DFT results

Calculations on Al3AsTe2 (space group C2/m) with r2SCAN meta-GGA yield a conventional cell volume (Z = 2) of 270.5 Å³.
Calculations on CdHgZn6Te7Se (space group Cm) with MACE-MPA-0 (machine-learned potential) yield a conventional cell volume of 983.1 Å³ and a number of formula units Z of 2.
With r²SCAN+D3(BJ), we obtain for SeTe (space group C2/m) a conventional cell volume (8 atoms) of 241.1 Å³.
With r2SCAN meta-GGA, we obtain for Mg3Pt3Au2B (space group Pmc21) a conventional cell volume (Z = 2) of 280.3 Å³.
With CHGNet 0.3.0 (machine-learned potential), we obtain for TaW3C2 (space group P63/mmc) a conventional cell volume (Z = 2) of 154.9 Å³.
With DFT-LDA, we obtain for GaInAsSb (space group Pmm2) a conventional cell volume (4 atoms) of 112.2 Å³.
With r²SCAN+D3(BJ), we obtain for Na2IrNi (space group R3m) a conventional cell volume (hexagonal axes, 12 atoms) of 215.7 Å³.
With PET-OMat-S (machine-learned potential), we obtain for Ca6AlFeO2 (space group Fm-3m) a conventional cell volume (40 atoms) of 916.7 Å³ and a volume per atom of 22.92 Å³.
Calculations on CsZr2F9 (space group I-42m) with r²SCAN+rVV10 yield a conventional cell volume (48 atoms) of 841.4 Å³.
Calculations on Pb2GeTe2F2 (space group P-4m2) with HSE06 hybrid DFT yield a conventional cell volume (Z = 1) of 181.7 Å³.
With DFT-LDA, we obtain for trisodium arsenide (space group P63/mmc) a conventional cell volume of 186.8 Å³ and a number of formula units Z of 2.
With GGA-PBEsol, we obtain for rutile MoO2 (space group P42/mnm) a conventional cell volume of 67.49 Å³ and a number of formula units Z of 2.